DFT results

Y2ScZn6 (P6/mmm); r²SCAN; energy above hull 31 meV/atom; cohesive energy 2.76 eV/atom; states at Fermi level 0.56 per eV per atom; unenhanced Sommerfeld coefficient 11.88 mJ/(mol K²); density 5.96 g/cm³
ScTiIrZn (F-43m); r²SCAN; energy above hull 72 meV/atom; cohesive energy 4.98 eV/atom; states at Fermi level 0.49 per eV per atom; unenhanced Sommerfeld coefficient 4.60 mJ/(mol K²); density 9.00 g/cm³; formation energy with spin-orbit coupling -0.654 eV/atom
rock-salt erbium phosphide (ErP); r²SCAN; energy above hull 0.0 meV/atom; states at Fermi level 0.08 per eV per atom; unenhanced Sommerfeld coefficient 0.38 mJ/(mol K²); density 7.48 g/cm³; vs experimental value: density 7.472 g/cm³ (X-ray)
Ba3Bi2ZnO9 (P-3m1); r²SCAN; energy above hull 0.0 meV/atom; cohesive energy 4.50 eV/atom; states at Fermi level 0.09 per eV per atom; unenhanced Sommerfeld coefficient 3.3 mJ/(mol K²); density 7.76 g/cm³; formation energy with spin-orbit coupling -1.922 eV/atom
Ag2Br2F (Pnma); r²SCAN; energy above hull 22 meV/atom; cohesive energy 2.52 eV/atom; states at Fermi level 0.67 per eV per atom; unenhanced Sommerfeld coefficient 7.90 mJ/(mol K²); density 5.86 g/cm³
Sr3Ga4Sn4 (Immm); r²SCAN; energy above hull 87 meV/atom; cohesive energy 3.17 eV/atom; states at Fermi level 0.32 per eV per atom; unenhanced Sommerfeld coefficient 8.4 mJ/(mol K²); density 5.50 g/cm³; formation energy with spin-orbit coupling -0.460 eV/atom
Sc5Ga2Ge2 (Cmce); r²SCAN; energy above hull 43 meV/atom; cohesive energy 4.51 eV/atom; states at Fermi level 0.45 per eV per atom; unenhanced Sommerfeld coefficient 9.54 mJ/(mol K²); density 4.64 g/cm³
H2Te (hydrogen telluride) (P21/m); r2SCAN+rVV10; energy above hull 62 meV/atom; cohesive energy 2.33 eV/atom; states at Fermi level 0.14 per eV per atom; unenhanced Sommerfeld coefficient 0.96 mJ/(mol K²); density 3.73 g/cm³; formation energy with spin-orbit coupling 0.059 eV/atom